Computed values

crystal	symmetry	functional	palladium electric field gradient (V_zz) [×10²¹ V/m²]	(V_xx − V_yy)/V_zz at the Pd site	magnitude of e²qQ/h at the Pd site [MHz]	highest NQR transition frequency for Pd [MHz]	copper electric field gradient (V_zz) [×10²¹ V/m²]	(V_xx − V_yy)/V_zz at the Cu site
orthorhombic CaYPdCu	Amm2	r2SCAN meta-GGA	7.40	0.45	118	34.2	3.19	0.56